First-principles data

crystal, symmetry, case, method, total spin moment for q = +1 [μB]
diamond cubic Si, Fd-3m, C on Si's site next to interstitial Li, hybrid DFT (HSE06), 0